optB86b-vdW predicts that Fe2(SeO3)3 (space group P6_3/m, #176) has a cell volume of 393.4 Å³ and a number of atoms in the cell of 28.
DFT (PBEsol) gives Sc3Se2S (space group Immm) a cell volume of 225.7 Å³ and a number of atoms in the cell of 12.
MACE-MPA-0 (machine-learned potential) predicts that Ta4Nb2CN2 (space group P1, #1) has a cell volume of 124.2 Å³ and a number of atoms in the cell of 9.
DFT (PBE) predicts that C14 Laves phase NbFe2 (space group P63/mmc) has a cell volume of 155.9 Å³, a number of atoms in the cell of 12 and a volume per atom of 12.99 Å³.
r2SCAN meta-GGA predicts that Au2CuIn (space group P-6m2) has a cell volume (4 atoms) of 70.16 Å³ and a volume per atom of 17.54 Å³.
revTPSS predicts that C15 ScAl2 (space group Fd-3m) has a cell volume of 428.4 Å³, a number of formula units Z of 8 and a volume per atom of 17.85 Å³.
MACE-MPA-0 (machine-learned potential) gives WTaAl4 (space group Imma) a cell volume (Z = 4) of 371.6 Å³ and a volume per atom of 15.49 Å³.
WC predicts that MgGaAlO4 (space group Imma, #74) has a cell volume (Z = 4) of 283.2 Å³.